DFT results

rhombohedral Zn3In2Te6 in R3
functional: HSEsol
volume of the conventional unit cell (hexagonal axes): 1025 Å³
number of formula units Z: 3

tetragonal Ba9Bi4H in I4/m
functional: r²SCAN+rVV10
volume of the conventional unit cell: 1140 Å³
number of atoms in the cell: 28
volume per atom: 40.73 Å³

tetragonal ordered NaBr0.5Cl0.5 in P4/mmm
functional: GGA-PBE
volume of the conventional unit cell (4 atoms): 100.9 Å³

Co2Pd3Mn4 in C2/m
functional: GGA-PBEsol
volume of the conventional unit cell: 234.3 Å³
number of formula units Z: 2
volume per atom: 13.01 Å³

cubic LaAg3O4 in Pm-3n
functional: r²SCAN
volume of the conventional unit cell: 228.7 Å³
number of formula units Z: 2

rocksalt gallium telluride
functional: HISS
volume of the conventional unit cell (8 atoms): 197.9 Å³

monoclinic Ni15CrSi8O32 in C2/m
functional: r²SCAN+U
volume of the conventional unit cell: 1053 Å³
number of atoms in the cell: 112
volume per atom: 9.400 Å³

orthorhombic ordered Ga0.25Al0.75As in Pmm2
functional: MACE-MPA-0 (machine-learned potential)
remark: doubtful: it relaxed to a cell whose proportions differ from the given one's by over 8%
volume of the conventional unit cell: 179.0 Å³
number of atoms in the cell: 8